DFT results

Crystal; Symmetry; Method; Enthalpy of formation [eV atom⁻¹]
rhombohedral Sn3PI3; R3m; r2SCAN+rVV10; -0.2